DFT results

crystal; symmetry; functional; remark; formation enthalpy [eV atom⁻¹]
ordered Hg0.5Zn0.5S0.5Te0.5; No. 24; r2SCAN+SOC; doubtful: it includes the strain energy of another functional's geometry; -0.47
LiCaMg4Cr4Si5O24As; No. 120; r2SCAN+U; -; -2.79
TiAsS; Immm; r2SCAN meta-GGA; -; -1.09
Sr2Zn5Ge; Cmcm; r2SCAN meta-GGA; -; -0.33
ScB3O6; C2; r2SCAN meta-GGA; -; -2.87
Au5Ta; No. 12; PET-OMAD-S (machine-learned potential); -; -0.03
MoGeSi; I4mm; r2SCAN meta-GGA; -; -0.26
CuLi3Ni8; No. 164; mBEEF; doubtful: it includes the strain energy of another functional's geometry; -0.02